Computed values

compound	symmetry	method	magnetic moment [μB per formula unit]
Ir16SnSi15	Cm	r²SCAN	0.00
Y4IrIn3	P4/mmm	r²SCAN	0.13